DFT results

Q: What does r2SCAN give for Gd<sub>2</sub>W<sub>2</sub>O<sub>9</sub> (P-1, #2)?
A: The E_above_hull is 22 meV/atom, the cohesive energy E<sub>c</sub> is 6.77 eV/atom, the density is 8.37 g/cm^3 and the formation energy per atom including spin-orbit coupling is -2.948 eV/atom.
As measured, Gd2W2O9 (P21/c) has a formation enthalpy of -3795 kJ/mol (298 K).

Q: What does r2SCAN+rVV10 give for C<sub>14</sub>H<sub>8</sub>N<sub>2</sub>O<sub>8</sub> (Aea2, #41)?
A: The E_above_hull is 198 meV/atom, the cohesive energy E<sub>c</sub> is 5.46 eV/atom and the density is 1.77 g/cm^3.

Task: estimate the r2SCAN+rVV10 result for (CO<sub>2</sub>)(Cl<sub>2</sub>) (C2/m, #12).
Answer: E_above_hull 27 meV/atom, cohesive energy E<sub>c</sub> 4.09 eV/atom and density 1.97 g/cm^3

Task: estimate the r2SCAN+rVV10 result for Bi3ScSe6 (P21/m).
Answer: E_above_hull 85 meV/atom, cohesive energy E<sub>c</sub> 3.54 eV/atom, density 6.95 g/cm^3 and formation energy per atom including spin-orbit coupling -0.665 eV/atom

Q: What does r2SCAN+U give for TlFe<sub>3</sub>(CO<sub>3</sub>)<sub>4</sub> (C2, #5)?
A: The E_above_hull is 53 meV/atom, the density is 4.57 g/cm^3 and the formation energy per atom including spin-orbit coupling is -1.499 eV/atom.

Q: What does r2SCAN+U give for BaMgCoF<sub>6</sub> (C2/c, #15)?
A: The E_above_hull is 30 meV/atom and the density is 4.04 g/cm^3.

Task: estimate the r2SCAN result for Cs<sub>3</sub>K<sub>3</sub>HgF<sub>8</sub> (R-3m, #166).
Answer: E_above_hull 37 meV/atom, cohesive energy E<sub>c</sub> 3.45 eV/atom, density 4.13 g/cm^3 and formation energy per atom including spin-orbit coupling -2.636 eV/atom

Q: What does r2SCAN give for CaPbCu2F8 (I-4)?
A: The E_above_hull is 79 meV/atom, the cohesive energy E<sub>c</sub> is 4.20 eV/atom, the density is 5.31 g/cm^3 and the formation energy per atom including spin-orbit coupling is -2.523 eV/atom.

Task: estimate the r2SCAN+U+rVV10 result for Co<sub>2</sub>(TeO<sub>3</sub>)Br<sub>2</sub> (Pccn, #56).
Answer: E_above_hull 2 meV/atom, density 4.73 g/cm^3 and formation energy per atom including spin-orbit coupling -1.026 eV/atom

Task: estimate the r2SCAN result for Cs<sub>2</sub>LiGaF<sub>6</sub> (P-3m1, #164).
Answer: E_above_hull 0.0 meV/atom, cohesive energy E<sub>c</sub> 4.19 eV/atom and density 4.47 g/cm^3

Q: What does r2SCAN+U give for titanium(III) oxide (C2/m, #12)?
A: The E_above_hull is 57 meV/atom and the density is 4.86 g/cm^3.
As measured, Ti2O3 (R-3c) has a density of 4.56 g/cm³.

Task: estimate the r2SCAN+rVV10 result for ordered Rb<sub>2</sub>Te<sub>0.8</sub>Se<sub>0.2</sub> (I4/m, #87).
Answer: E_above_hull 10 meV/atom, cohesive energy E<sub>c</sub> 2.60 eV/atom, density 3.27 g/cm^3 and formation energy per atom including spin-orbit coupling -1.197 eV/atom

Task: estimate the r2SCAN+rVV10 result for NaSrAuSe<sub>2</sub> (P2/c, #13).
Answer: E_above_hull 30 meV/atom, cohesive energy E<sub>c</sub> 3.80 eV/atom, density 5.74 g/cm^3 and formation energy per atom including spin-orbit coupling -1.332 eV/atom

Q: What does r2SCAN+rVV10 give for RbTlTe<sub>5</sub> (Cm, #8)?
A: The E_above_hull is 9 meV/atom, the cohesive energy E<sub>c</sub> is 2.64 eV/atom, the density is 5.98 g/cm^3 and the formation energy per atom including spin-orbit coupling is -0.370 eV/atom.

Task: estimate the r2SCAN+U result for Ca<sub>2</sub>TaWO<sub>6</sub> (R3, #146).
Answer: E_above_hull 92 meV/atom and density 7.20 g/cm^3

Task: estimate the r2SCAN result for Dy2O3 (P-3m1) (remark: 4f levels left out).
Answer: E_above_hull 44 meV/atom and density 9.21 g/cm^3
Experimentally, Dy2O3 (cubic, Ia-3) has a density of 8.17 g/cm³ (theoretical density).

Q: What does r2SCAN give for ordered Cs<sub>0.5</sub>Na<sub>1.5</sub>U<sub>2</sub>MoO<sub>10</sub> (P-1, #2)?
A: The E_above_hull is 0.0 meV/atom, the cohesive energy E<sub>c</sub> is 5.94 eV/atom, the density is 5.64 g/cm^3 and the formation energy per atom including spin-orbit coupling is -2.829 eV/atom.

Q: What does r2SCAN+U give for K<sub>3</sub>BiNi<sub>2</sub>O<sub>6</sub> (C2/m, #12)?
A: The E_above_hull is 4 meV/atom, the density is 5.60 g/cm^3 and the formation energy per atom including spin-orbit coupling is -1.375 eV/atom.

Q: What does r2SCAN+rVV10 give for C<sub>10</sub>H<sub>6</sub>Br<sub>2</sub>Cl<sub>2</sub>CuI<sub>2</sub>N<sub>2</sub> (C2/c, #15)?
A: The E_above_hull is 307 meV/atom, the cohesive energy E<sub>c</sub> is 4.55 eV/atom, the density is 2.93 g/cm^3 and the formation energy per atom including spin-orbit coupling is -0.013 eV/atom.

Q: What does r2SCAN give for thallium dihydrogen phosphate (P2<sub>1</sub>/c, #14)?
A: The E_above_hull is 6 meV/atom, the cohesive energy E<sub>c</sub> is 4.35 eV/atom, the density is 4.87 g/cm^3 and the formation energy per atom including spin-orbit coupling is -1.636 eV/atom.
As measured, it has a density of 4.73 g/cm³.

Task: estimate the r2SCAN+U result for KMgCrF<sub>6</sub> (P-31c, #163).
Answer: E_above_hull 8 meV/atom and density 2.83 g/cm^3

Task: estimate the r2SCAN+U result for CsBaMoF<sub>6</sub> (Imma, #74).
Answer: E_above_hull 28 meV/atom and density 4.38 g/cm^3

Task: estimate the r2SCAN+rVV10 result for Tl4CePm3S8 (R-3m).
Answer: E_above_hull 0.0 meV/atom, density 6.24 g/cm^3 and total magnetic moment without the Pm 4f contribution 1 μB per formula unit

Q: What does r2SCAN give for TbHoO2(CN2) (P3m1) (remark: 4f levels left out)?
A: The E_above_hull is 1 meV/atom and the density is 6.77 g/cm^3.